Computed values

When HgIn2O4 (Fd-3m) (wavelength: 520, thickness: 2000, diameter: 50, bias: 3, gap: HSE06, bands: semilocal, hole mobility: 20) is calculated with a photodiode's simulation (drift-diffusion from r²SCAN and HSE06, with an input set by hand) (remark: with an input set by hand), the photodetector bandwidth is 9.29 GHz, the quantum efficiency η at λ = 520 nm is 100 %, the bandwidth × quantum efficiency is 9.29 GHz and the photocurrent density at saturation is 579.8 A/cm².